{"compound": "LiAg2Al", "space_group": "Fm-3m", "method": "r2SCAN meta-GGA", "unit cell volume [Å³]": 248.3, "number of atoms in the cell": 16, "volume per atom [Å³]": 15.52}
{"compound": "NiSn2", "space_group": "Fm-3m", "method": "HISS", "unit cell volume [Å³]": 234.7, "number of atoms in the cell": 12}
{"compound": "Ca3SrO4", "space_group": "Cmmm", "method": "optPBE-vdW", "unit cell volume [Å³]": 240.5, "number of atoms in the cell": 16}
{"compound": "SrCaCu4O6", "space_group": "P2_1/m", "method": "DFT (PBEsol)", "unit cell volume (24 atoms) [Å³]": 311.4}
{"compound": "TeSe4", "space_group": "Cc", "method": "r2SCAN+rVV10", "unit cell volume (Z = 4) [Å³]": 643.4, "volume per atom [Å³]": 32.17}
{"compound": "SrH2PbO2Br2", "space_group": "Cm", "method": "DFT (PBEsol)", "unit cell volume (Z = 2) [Å³]": 301.6}
{"compound": "SnSiC2", "space_group": "P-4m2", "method": "DFT (PBE)", "unit cell volume (4 atoms) [Å³]": 52.70}
{"compound": "Sn7GeAs8Se8", "space_group": "P2", "method": "DFT-LDA", "unit cell volume [Å³]": 641.0, "number of atoms in the cell": 24}